At the r2SCAN+SOC level, Au1 Cr1 Te2 (#166) shows a local orbital moment on Cr for spin quantisation along the c axis of 0.048 Bohr magnetons.

According to r2SCAN, Ca1 Mg12 (#139) has an ε′(633 nm) of -27 and an imaginary relative permittivity (2nk) at 633 nm of 13.

According to r2SCAN, Ag2 Ba2 O2 Se2 Zn1 (#139) has a ΔE_hull of 42 meV/atom, a cohesive energy of 4.04 eV per atom and a ρ of 6.84 g/cm³.

According to PBEsol, Au1 Sr2 (#64) has a cell volume per atom of 40.6 Å³/atom.

At the r2SCAN+rVV10, without spin-orbit coupling, at 300 K level, As1 S3 (#199) shows an electron density-of-states effective mass of 6.99 mₑ and a hole DOS mass of 5.32 mₑ.

At the r2SCAN+rVV10 level, a half-Heusler YNiSb(100)/SiC(100) (F4̄3m) stack, coincidence cell 2 shows a smallest cross-interface atomic separation of 1.99 angstrom and an interface dipole potential step ΔV of -2.79 eV.

At the r2SCAN level, RbMnH3 (P63/mmc) shows a cell volume per atom of 16.4 Å³/atom.

According to r2SCAN+rVV10, a monoclinic ZrTe₃(001)/C15 PrMg₂(100) stack has a work of separation W_sep of 1.64 J m-2, a smallest cross-interface atomic separation of 3.08 angstrom and a work function difference (ZrTe₃ minus PrMg₂) of 1.81 eV.

According to PBEsol, Ge2 Pd1 Pt3 (#26) has a bulk modulus B of 196 GPa.

At the r2SCAN+rVV10 level, Bi2 Cl7 Cs1 (#65) shows a chlorine 3p band centre (filled states only, valence band top at zero) of -1.91 eV.

At the LDA level, S7 Ta2 Te1 W2 (#1) shows a density of states within about 0.4 eV of the Fermi energy of 0.468 states/eV per atom.

According to r2SCAN+U shifted to the HSE06 gap, Cr1 Mg2 O11 V3 (#2) has an energy at which direct absorption first reaches 1 per micrometre of 3.79 eV, a calculated E_onset − Eg of 0.06 eV, an energy at which direct absorption first reaches 10 per micrometre of 4.29 eV, a direct-transition absorption coefficient α(589 nm) of 0.00 per μm and an ideal solar cell efficiency for a 0.5 μm thick absorber with direct absorption only of 0.3 %.

At the r2SCAN level, Ca1 Ge4 Ir4 Y1 (#123) shows a worst-axis resistivity scaling figure of merit ρ0 × λ of 23.0 ×10⁻¹⁶ Ω m².

At the G0W0@r2SCAN, plus r2SCAN's shift by spin-orbit coupling level, rock-salt strontium monoselenide (geometry: r2SCAN-rVV10) shows a calculated smallest direct band-gap energy Eg,dir of 4.52 eV. As measured, it has a smallest direct gap of 4.47 eV (NaCl type, single crystal, 2 K, direct gap at X point).

At the r2SCAN level, Ni5GaP (P4/mmm) shows a cell volume per atom of 11.2 Å³/atom.

At the r2SCAN level, CrB-type ThRh shows a C44 of 35.9 GPa, a C55 of 29.7 GPa and a C66 of 6.1 GPa.

According to r2SCAN, Ir1 S4 Y5 (#139) has a C11 of 155 GPa, a C12 of 92.9 GPa, a C13 of 43.0 GPa, a C33 of 165 GPa, a C44 of 39.5 GPa and a C66 of 91.1 GPa.

At the r2SCAN+D3(BJ) level, C12H12N2Te2 (P-1) (+3% uniaxial strain along [001], other dimensions held) shows an energy relative to the unstrained structure of 0.503 meV/atom and a uniaxial stress σ (positive in tension) of 0.483 GPa.

At the r2SCAN+rVV10 with HSE06 band edges level, Si on Al's site in Ag2GaAlTe4 (I-4) (remark: further charges may be stable) shows a 0–0 transition energy for hole capture starting from charge state -1 of 1.15 eV, a reorganization energy for hole capture by the q = -1 defect of 0.65 eV, an emission peak energy for radiative hole capture in charge state -1 of 0.50 eV and an emission bandwidth at room temperature for hole capture by a center of charge -1 of 0.43 eV.

At the r2SCAN+U level, Au2 Fe1 In1 O6 (#15) shows a largest local spin moment inside an integration sphere of 3.98 Bohr magnetons.

According to r2SCAN, Cu1 Nb1 Ni1 (#44) has a magnitude of CQ(Ni) of 10.3 MHz, a highest pure quadrupole resonance frequency of nickel of 5.85 MHz, an EFG tensor eigenvalue Vzz for Cu of 1.91 ×10²¹ V/m², an EFG asymmetry (Cu) of 0.31, a magnitude of CQ(Cu) of 10.1 MHz and a highest pure quadrupole resonance frequency of copper of 5.15 MHz.

At the r2SCAN+rVV10 level, Rh2 Te4 Zn1 (#227) (temperature: 600 K) shows a κph of 4.8 W/m-K, a kL (no isotope scattering) of 4.8 W/m-K, a phonon thermal conductivity for a grain size of 100 nm of 2.7 W/m-K, a lattice heat diffusivity of 2.9 mm²/s, a CV per unit volume of 1.65 MJ/(m³ K) and a specific-heat-weighted anharmonic phonon linewidth in percent of frequency of 1.4.

At the r2SCAN+rVV10 level, Ce1 K1 Te3 Zn1 (#63) shows a largest local spin moment inside an integration sphere of 1.05 Bohr magnetons.

At the PBEsol level, Be1 Cd2 Se1 Te2 (#156) shows a bulk modulus B of 49 GPa.